Calculated properties

According to r²SCAN, AgTlGeCl6 (space group P312) has an electron band mass of 1.18 m0.
At the HSE level, Y2Mn2FeCoGe4 (space group C222) shows a density of states within about 0.2 eV of the Fermi energy of 0.234 states/eV per atom, a spin polarization near the Fermi level of -29.83 % and a largest on-site spin moment of 4.039 Bohr magnetons.
According to r²SCAN, Ca5Al5Sn (space group P-6m2) has an optical dielectric constant (real part, 633 nm) of 1.4 and an imaginary part of the dielectric constant at a wavelength of 633 nm of 22.
At the r²SCAN level, LiAg2Ge (space group Fm-3m) shows a Fermi-level density of states of 0.24 per eV per atom.
According to r²SCAN, the Fe-Ni-Ir compound Fe3NiIr4 (space group I4/mmm) has a shortest Fe–Ir bond length of 2.60 angstrom and a shortest Ni–Ir bond length of 2.60 angstrom.
According to r²SCAN, the CuRh(SO4)2(0 0 1) surface (space group C2/m) (outermost layer a half-occupied layer of Cu, subsurface O) has a surface energy of 0.50 J/m2.
According to HSE, the Au-In-Sn compound Au4InSn3 (space group Pmm2) has a lowest optical phonon frequency at Γ (imaginary shown as negative) of 32.01 cm-1.
At the r²SCAN level, TiPdAu2 (space group Pmmn) shows a magnetization M of 0.00 μ_B/atom.
At the r²SCAN level, ThCr2Si2-type BaZn2As2 shows a lightness in the CIE L*a*b* color space of 70, a CIE 1976 a* coordinate of -1, a CIELAB b* of -5 and a C* (CIELAB color) of 5.
At the r²SCAN level, the 193Ir Mössbauer spectrum of Ir-Pd-Al compound IrPdAl2 (space group P4/mmm) shows an Ir Mössbauer shift δ (w.r.t. Ir metal) of -0.22 mm/s.
At the r2SCAN+U level, the vanadium molybdenum fluoride VMoF6 (space group Fm-3m) shows a mean atomic volume of 15.9 Å^3/atom.
According to r2SCAN+rVV10, the lutetium silver telluride LuAgTe2 (space group P-421m) has an electric field gradient Vzz at Te of -9.75 ×10²¹ V/m² and an EFG asymmetry (Te) of 0.99.